Simulation summary

We ran r2SCAN on orthorhombic Ba2CuZrN3 in Pnma and found that its unit-cell volume is 595.6 Å³, its number of atoms in the cell is 28 and its volume per atom is 21.27 Å³. When orthorhombic Ca3YLu2Rh6 in Cmmm is calculated with PBEsol, the unit cell volume (Z = 2) is 452.3 Å³. When NaMoCl6 in R-3 is calculated with LDA, the volume of the conventional unit cell (hexagonal axes, 24 atoms) is 532.5 Å³. We ran SevenNet-l3i5 (machine-learned potential) on hexagonal CdIn2SnO6 in P-6m2 and found that its cell volume (Z = 1) is 142.6 Å³. We ran PBEsol on orthorhombic ordered Sc0.4Al0.6N in Imm2 and found that its volume of the conventional unit cell is 236.7 Å³ and its number of atoms in the cell is 20. When orthorhombic CaInI3 in Pnma is calculated with HSE06, the unit cell volume is 828.6 Å³ and the number of atoms in the cell is 20. We ran r2SCAN on KPN2 in I-42d and found that its conventional cell volume is 197.9 Å³, its number of atoms in the cell is 16 and its volume per atom is 12.37 Å³. When CsNa2As in R3m is calculated with AM05, the cell volume (hexagonal axes, 12 atoms) is 438.5 Å³ and the volume per atom is 36.54 Å³. We ran rev-vdW-DF2 on cubic Cs2KIrBr6 in Fm-3m and found that its unit cell volume is 1400 Å³ and its number of formula units Z is 4. We ran r2SCAN on Zr2Ir3Pt3 in Pmmm and found that its cell volume (Z = 1) is 126.4 Å³. We ran HSE06 on Ag2HgSnS4 in I-42m and found that its volume of the unit cell (Z = 2) is 398.2 Å³. When Fe8Zn in I4/mmm is calculated with r2SCAN, the volume of the unit cell (18 atoms) is 214.7 Å³.